Computed values

BaCaPBr (R3m, rhombohedral) was studied in r2SCAN+rVV10, where its unit cell volume (hexagonal axes) equals 378.5 Å³ and its number of atoms in the cell equals 12.